Task: estimate the r2SCAN meta-GGA result for SrAuAl4Ge2 in R-3m.
Answer: elastic tensor component C11 148 GPa, elastic tensor component C12 45.4 GPa, elastic tensor component C13 39.1 GPa, elastic tensor component C33 126 GPa, elastic tensor component C44 43.1 GPa and elastic tensor component C14 14.2 GPa

Q: What does r2SCAN meta-GGA give for Ba7Bi(BO3)6 in R-3?
A: The elastic tensor component C15 is 4.4 GPa.

Q: What does r2SCAN meta-GGA give for TaNbW in Fmm2?
A: The elastic tensor component C11 is 320 GPa, the elastic tensor component C12 is 165 GPa, the elastic tensor component C13 is 189 GPa, the elastic tensor component C22 is 294 GPa, the elastic tensor component C23 is 192 GPa and the elastic tensor component C33 is 303 GPa.

Q: What does r²SCAN+U give for huntite-type LaFe3(BO3)4?
A: The elastic tensor component C11 is 316 GPa, the elastic tensor component C12 is 190 GPa, the elastic tensor component C13 is 111 GPa, the elastic tensor component C33 is 197 GPa, the elastic tensor component C44 is 50.8 GPa and the elastic tensor component C14 is 26.4 GPa.

Task: estimate the r2SCAN meta-GGA result for ScTiGe in P4/nmm.
Answer: elastic tensor component C11 156 GPa, elastic tensor component C12 95.3 GPa, elastic tensor component C13 53.0 GPa, elastic tensor component C33 222 GPa, elastic tensor component C44 69.2 GPa and elastic tensor component C66 98.6 GPa

Q: What does r2SCAN meta-GGA give for MoCoGa in I4mm?
A: The elastic tensor component C11 is 294 GPa, the elastic tensor component C12 is 114 GPa, the elastic tensor component C13 is 157 GPa, the elastic tensor component C33 is 271 GPa, the elastic tensor component C44 is 138 GPa and the elastic tensor component C66 is 94.0 GPa.

Q: What does r²SCAN+rVV10 give for Ag2HgSiTe2Se2 in C2?
A: The elastic tensor component C46 is 2.5 GPa.

Q: What does r2SCAN meta-GGA give for BaCuP2O7 in P-1?
A: The elastic tensor component C24 is -4.0 GPa, the elastic tensor component C25 is 7.0 GPa, the elastic tensor component C26 is 2.0 GPa, the elastic tensor component C34 is 4.6 GPa, the elastic tensor component C35 is -2.0 GPa and the elastic tensor component C36 is -3.4 GPa.

Q: What does r2SCAN meta-GGA give for YTiZn2 in P4/mmm?
A: The elastic tensor component C11 is 110 GPa, the elastic tensor component C12 is 68.1 GPa, the elastic tensor component C13 is 63.0 GPa, the elastic tensor component C33 is 145 GPa, the elastic tensor component C44 is 63.5 GPa and the elastic tensor component C66 is 80.2 GPa.

Q: What does r²SCAN+rVV10 give for Ba4Sb2O in P21/m?
A: The elastic tensor component C44 is 18.1 GPa, the elastic tensor component C55 is 18.9 GPa, the elastic tensor component C66 is 11.4 GPa, the elastic tensor component C15 is -17.2 GPa, the elastic tensor component C25 is 0.1 GPa and the elastic tensor component C35 is 2.6 GPa.

Task: estimate the r²SCAN+rVV10 result for Hg2TeS in I-42d.
Answer: elastic tensor component C11 60.6 GPa, elastic tensor component C12 45.5 GPa, elastic tensor component C13 46.6 GPa, elastic tensor component C33 60.6 GPa, elastic tensor component C44 20.8 GPa and elastic tensor component C66 16.7 GPa

Task: estimate the r²SCAN+rVV10 result for AgInTe2 in Pna2_1.
Answer: elastic tensor component C11 61.9 GPa, elastic tensor component C12 37.5 GPa, elastic tensor component C13 30.4 GPa, elastic tensor component C22 61.1 GPa, elastic tensor component C23 30.9 GPa and elastic tensor component C33 75.6 GPa

Task: estimate the r²SCAN+rVV10 result for Ge3SeS2 in P2_1/m.
Answer: elastic tensor component C44 30.5 GPa, elastic tensor component C55 16.2 GPa, elastic tensor component C66 29.4 GPa, elastic tensor component C15 0.0 GPa, elastic tensor component C25 -2.2 GPa and elastic tensor component C35 2.0 GPa

Task: estimate the r2SCAN meta-GGA result for Ag5Pb2O6 in P-31m.
Answer: elastic tensor component C11 130 GPa, elastic tensor component C12 84.6 GPa, elastic tensor component C13 86.8 GPa, elastic tensor component C33 206 GPa, elastic tensor component C44 8.6 GPa and elastic tensor component C15 -0.7 GPa

Q: What does r2SCAN meta-GGA give for thortveitite-type Cd2As2O7?
A: The elastic tensor component C44 is 51.0 GPa, the elastic tensor component C55 is 45.1 GPa, the elastic tensor component C66 is 30.0 GPa, the elastic tensor component C15 is 2.6 GPa, the elastic tensor component C25 is 22.7 GPa and the elastic tensor component C35 is 10.6 GPa.

Q: What does r2SCAN meta-GGA give for MgAg12Ga3 in P4/mmm?
A: The elastic tensor component C11 is 106 GPa, the elastic tensor component C12 is 89.7 GPa, the elastic tensor component C13 is 89.4 GPa, the elastic tensor component C33 is 103 GPa, the elastic tensor component C44 is 42.7 GPa and the elastic tensor component C66 is 41.3 GPa.

Q: What does r²SCAN+U give for Ca3YTi4O12 in Pm?
A: The elastic tensor component C44 is 109 GPa, the elastic tensor component C55 is 85.8 GPa, the elastic tensor component C66 is 97.4 GPa, the elastic tensor component C15 is 4.6 GPa, the elastic tensor component C25 is 2.8 GPa and the elastic tensor component C35 is -2.6 GPa.

Q: What does r²SCAN+U give for CoSiF6 in R-3?
A: The elastic tensor component C11 is 77.7 GPa, the elastic tensor component C12 is -9.9 GPa, the elastic tensor component C13 is 34.9 GPa, the elastic tensor component C33 is 114 GPa, the elastic tensor component C44 is 60.9 GPa and the elastic tensor component C14 is -26.9 GPa.

Task: estimate the r2SCAN meta-GGA result for Ca5Au2N4 in P4/ncc.
Answer: elastic tensor component C11 103 GPa, elastic tensor component C12 53.4 GPa, elastic tensor component C13 42.8 GPa, elastic tensor component C33 178 GPa, elastic tensor component C44 29.5 GPa and elastic tensor component C66 40.7 GPa

Q: What does r2SCAN meta-GGA give for Sc7Ru2Te2 in Imm2?
A: The elastic tensor component C11 is 135 GPa, the elastic tensor component C12 is 55.7 GPa, the elastic tensor component C13 is 65.6 GPa, the elastic tensor component C22 is 118 GPa, the elastic tensor component C23 is 57.5 GPa and the elastic tensor component C33 is 116 GPa.

Task: estimate the r2SCAN meta-GGA result for Cs3Gd(PO4)2 in P2_1.
Answer: elastic tensor component C44 18.3 GPa, elastic tensor component C55 16.0 GPa, elastic tensor component C66 16.0 GPa, elastic tensor component C15 -3.2 GPa, elastic tensor component C25 0.8 GPa and elastic tensor component C35 -0.3 GPa

Q: What does r²SCAN+rVV10 give for TiNbTe4 in P2/m?
A: The elastic tensor component C11 is 86.5 GPa, the elastic tensor component C12 is 20.9 GPa, the elastic tensor component C13 is 10.8 GPa, the elastic tensor component C22 is 90.6 GPa, the elastic tensor component C23 is 10.7 GPa and the elastic tensor component C33 is 42.6 GPa.

Q: What does r²SCAN+rVV10 give for Rb2NpSe3 in C2/m?
A: The elastic tensor component C11 is 60.9 GPa, the elastic tensor component C12 is 20.9 GPa, the elastic tensor component C13 is 19.3 GPa, the elastic tensor component C22 is 60.1 GPa, the elastic tensor component C23 is 18.8 GPa and the elastic tensor component C33 is 50.5 GPa.

Task: estimate the r2SCAN meta-GGA result for Y2RhIrGa4 in Amm2.
Answer: elastic tensor component C11 128 GPa, elastic tensor component C12 115 GPa, elastic tensor component C13 62.9 GPa, elastic tensor component C22 204 GPa, elastic tensor component C23 90.3 GPa and elastic tensor component C33 149 GPa

Task: estimate the r2SCAN meta-GGA result for La6Al2O in Fm-3m.
Answer: elastic tensor component C11 80.3 GPa, elastic tensor component C12 22.1 GPa and elastic tensor component C44 25.2 GPa

Task: estimate the r2SCAN meta-GGA result for V6IrAs in Pm-3.
Answer: elastic tensor component C11 405 GPa, elastic tensor component C12 135 GPa and elastic tensor component C44 94.5 GPa

Task: estimate the r2SCAN meta-GGA result for Hf2VS4 in C2/m.
Answer: elastic tensor component C44 50.5 GPa, elastic tensor component C55 38.4 GPa, elastic tensor component C66 77.8 GPa, elastic tensor component C15 -10.6 GPa, elastic tensor component C25 -1.8 GPa and elastic tensor component C35 2.6 GPa

Q: What does r2SCAN meta-GGA give for Dy4NiGa12 in Im-3m?
A: The elastic tensor component C11 is 163 GPa, the elastic tensor component C12 is 48.7 GPa and the elastic tensor component C44 is 61.6 GPa.

Task: estimate the r²SCAN+rVV10 result for CaAl4Te7 in Pmn2_1.
Answer: elastic tensor component C11 39.4 GPa, elastic tensor component C12 12.4 GPa, elastic tensor component C13 7.1 GPa, elastic tensor component C22 44.8 GPa, elastic tensor component C23 2.2 GPa and elastic tensor component C33 43.6 GPa

Q: What does r2SCAN meta-GGA give for Y2PdPt3Al4 in P-4m2?
A: The elastic tensor component C11 is 135 GPa, the elastic tensor component C12 is 123 GPa, the elastic tensor component C13 is 126 GPa, the elastic tensor component C33 is 169 GPa, the elastic tensor component C44 is 46.8 GPa and the elastic tensor component C66 is 17.7 GPa.

Q: What does r2SCAN meta-GGA give for Li4BaCu3F12 in Im-3?
A: The elastic tensor component C11 is 133 GPa, the elastic tensor component C12 is 37.9 GPa and the elastic tensor component C44 is 36.9 GPa.

Task: estimate the r2SCAN meta-GGA result for TiRu6Al5 in Cmmm.
Answer: elastic tensor component C11 378 GPa, elastic tensor component C12 135 GPa, elastic tensor component C13 156 GPa, elastic tensor component C22 379 GPa, elastic tensor component C23 155 GPa and elastic tensor component C33 359 GPa